DFT results

| Compound | Symmetry | Functional | Magnetic moment [μB/formula unit] |
|---|---|---|---|
| Fe4Ni | I4/m, no. 87 | OFR2 | 11.08 |